Simulation summary

Calculations on Cs2Na2PuS4 (C2/m) with r2SCAN+rVV10 shifted to the HSE06 gap yield a refractive index at 8° from [001] at a wavelength of 589 nm of 2.18, a principal refractive index at 589 nm (21° from b) of 2.46 and a principal refractive index at 589 nm (35° from a) of 2.52.